With r2SCAN+rVV10+SOC, we obtain for Sn5PbSiO8 (P1, #1) (close dopant pair) (remark: doubtful: it includes the strain energy of another functional's geometry) an energy change ΔE on forming the pair from isolated defects of -0.117 eV.
Calculations on Cd5CuZnSTe6 (P1, #1) (close dopant pair) with r2SCAN (remark: doubtful: a label or description may not fit the structure that was computed) yield an energy change ΔE on forming the pair from isolated defects of -0.174 eV.